compound; space group; case; method; result
CeYbAgTe3; No. 63; -; r2SCAN+rVV10; "cohesive energy 4.18 eV atom⁻¹; mass density 7.35 g cm⁻³; formation enthalpy with spin-orbit coupling -1.292 eV atom⁻¹"
Ag2NpI8; No. 12; -; r2SCAN+rVV10; "cohesive energy 2.66 eV atom⁻¹; mass density 5.33 g cm⁻³; formation enthalpy with spin-orbit coupling -0.564 eV atom⁻¹"
PuOSe; P4/nmm; -; r²SCAN; "cohesive energy 5.53 eV atom⁻¹; mass density 10.67 g cm⁻³; formation enthalpy with spin-orbit coupling -2.685 eV atom⁻¹"
Y3ZnGe2; No. 62; -; r²SCAN; "cohesive energy 4.42 eV atom⁻¹; mass density 5.69 g cm⁻³"
Y5Ru2O12; No. 12; -; r²SCAN; "cohesive energy 6.52 eV atom⁻¹; mass density 5.65 g cm⁻³"
NpO2(SeO3); P21/m; -; r2SCAN+rVV10; "cohesive energy 5.19 eV atom⁻¹; mass density 6.43 g cm⁻³; formation enthalpy with spin-orbit coupling -2.080 eV atom⁻¹"
ordered Mg0.5Zn0.5S; No. 156; superlattice with 1/1 periodicity; AFQMC; cohesive energy 3.580 eV atom⁻¹
La3Sc; No. 12; -; r²SCAN; "cohesive energy 3.91 eV atom⁻¹; mass density 5.70 g cm⁻³"
Na2Sc2UTe6; No. 12; -; r2SCAN+rVV10; "cohesive energy 4.15 eV atom⁻¹; mass density 5.44 g cm⁻³"
ordered Sn0.2Si0.8C; No. 156; -; AFQMC; cohesive energy 6.045 eV atom⁻¹
Ba2Ca5; No. 166; -; r²SCAN; "cohesive energy 2.04 eV atom⁻¹; mass density 2.34 g cm⁻³"
Ba6CuAg; No. 163; -; r²SCAN; "cohesive energy 2.40 eV atom⁻¹; mass density 3.83 g cm⁻³"
ordered Ba0.375Sr0.625; No. 65; -; r²SCAN; "cohesive energy 1.88 eV atom⁻¹; mass density 2.97 g cm⁻³"